{"compound": "Sr3CeHg4", "space_group": "Im-3m", "method": "LDA", "remark": "doubtful: it includes the strain energy of another functional's geometry", "energy of mixing from CeHg and SrHg in the Pm-3m structure [meV/atom]": 8.768}